First-principles data

DFT (r2SCAN) run on AcBi2O4At (P4/mmm) finished: theoretical minimum direct band gap = 1.24 eV, theoretical band gap with SOC = 0.20 eV, theoretical direct band gap with SOC = 0.20 eV